Al2Zn (Pnma, #62) (compare: mixture) was studied in LDA against the same mixture, where its LDA decomposition energy (compound minus competing-phase mixture) equals 28 meV atom⁻¹.

Within LDA against the same mixture, Sn2Na2O3 (I2_13, #199) (compare: mixture) is found to have a LDA decomposition energy (compound minus competing-phase mixture) of 123 meV atom⁻¹.

Within LDA against the same mixture, In2Sn7 (R-3m) (compare: mixture) is found to have a LDA decomposition energy (compound minus competing-phase mixture) of -1 meV atom⁻¹.

Within LDA against the same mixture, NbTa3K4O12 (R-3m, #166) (compare: mixture) is found to have a LDA decomposition energy (compound minus competing-phase mixture) of 70 meV atom⁻¹.